Calculated properties

crystal & space group & theory & remark & net moment [μB per formula unit] \\
\hline
BaHBr & P4/nmm & r2SCAN+rVV10 & - & 0.00 \\
RuTlTeO6 & P312, #149 & DFT (PBEsol) & other calculations of this phase find no net moment & 1.21 \\
PdBrCl & P-1, #2 & r2SCAN meta-GGA & - & 0.00 \\
TiVO4 & P212121 & HSE06 hybrid DFT & - & 1.00 \\
MnFeCo6 & P4/mmm, #123 & DFT (PBE) & doubtful & 7.39 \\
YMnCo4 & P6_3/mmc, #194 & r2SCAN meta-GGA & - & 9.58 \\
CuHg7Cd24Se32 & P-43m, #215 & r2SCAN+rVV10 & - & 0.00 \\
KCuS2 & Cmcm, #63 & r2SCAN meta-GGA & - & 0.00 \\
HfCo2Ga5 & I4/mmm, #139 & DFT (PBEsol) & - & 0.27 \\
eta-carbide-type Zr3Zn3O & - & r2SCAN meta-GGA & - & 0.32 \\
BaRh2Sb2 & P4/nmm & r2SCAN+rVV10 & the magnetic order is undecided & 0.4 \\
OsCl4 & Cmmm, #65 & rev-vdW-DF2 & - & 0.00 \\
beta-CuI & P-3m1, #164 & optB86b-vdW & - & 0.00 \\
Nb4VS8 & P63/mmc & r2SCAN meta-GGA & - & 1.68 \\
Sr6FeTi3O14 & P4mm, #99 & r2SCAN+U & - & 4.00 \\
Na2MnF6 & P-31m, #162 & SOGGA11-X & - & 3.00 \\